{"formula": "K2AuSb", "sg": "Cmcm", "xc": "DFT (LDA)", "unit cell volume [Å³]": 490.7, "number of atoms in the cell": 16, "volume per atom [Å³]": 30.67}
{"formula": "monoclinic SrGaTaS5", "sg": "No. 15", "xc": "DFT-PBEsol", "unit cell volume (32 atoms) [Å³]": 728.0, "volume per atom [Å³]": 22.75}
{"formula": "tetragonal HoNi4P2", "sg": "No. 136", "xc": "DFT-r2SCAN", "unit cell volume (14 atoms) [Å³]": 176.5, "volume per atom [Å³]": 12.61}
{"formula": "tetragonal MnFe2Pt2Ni", "sg": "No. 123", "xc": "AM05", "remark": "not the ground state", "unit cell volume (Z = 1) [Å³]": 76.89}
{"formula": "orthorhombic TaMoAsP", "sg": "No. 44", "xc": "DFT-PBEsol", "unit cell volume [Å³]": 124.9, "number of atoms in the cell": 8, "volume per atom [Å³]": 15.61}
{"formula": "rhombohedral NbGeAs3", "sg": "No. 160", "xc": "DFT-HSE06", "unit cell volume (hexagonal axes, 15 atoms) [Å³]": 331.2, "volume per atom [Å³]": 22.08}
{"formula": "FeCoPt2", "sg": "P4/mmm", "xc": "DFT-PBEsol", "unit cell volume [Å³]": 52.84, "number of formula units Z": 1}
{"formula": "rhombohedral MgWP2", "sg": "No. 166", "xc": "r2SCAN+rVV10", "unit cell volume (hexagonal axes) [Å³]": 386.6, "number of formula units Z": 6}
{"formula": "ThZrTiO6", "sg": "Cm", "xc": "DFT-r2SCAN", "unit cell volume (Z = 2) [Å³]": 248.8}
{"formula": "triclinic Sr2Si3GeO10", "sg": "No. 2", "xc": "DFT-r2SCAN", "unit cell volume [Å³]": 175.3, "number of formula units Z": 1, "volume per atom [Å³]": 10.96}
{"formula": "rhombohedral TaRhCuNi3", "sg": "No. 160", "xc": "MACE-MPA-0 (machine-learned potential)", "unit cell volume (hexagonal axes, Z = 3) [Å³]": 224.5}
{"formula": "tetragonal LiBePO4", "sg": "No. 82", "xc": "DFT-r2SCAN", "unit cell volume [Å³]": 136.6, "number of atoms in the cell": 14}
{"formula": "monoclinic C6H18F2N2Pd", "sg": "No. 12", "xc": "r2SCAN+rVV10+SOC", "unit cell volume (Z = 2) [Å³]": 434.5}
{"formula": "Co2PtNb4Se12", "sg": "C2/m", "xc": "r2SCAN+rVV10", "unit cell volume [Å³]": 810.2, "number of atoms in the cell": 38, "volume per atom [Å³]": 21.32}
{"formula": "orthorhombic RbCa3ZnPAs2", "sg": "No. 25", "xc": "PET-OMAD-S (machine-learned potential)", "unit cell volume (Z = 1) [Å³]": 236.0}
{"formula": "o-HfO2", "sg": "No. 29", "xc": "DFT (LDA)", "unit cell volume (12 atoms) [Å³]": 127.9, "volume per atom [Å³]": 10.66}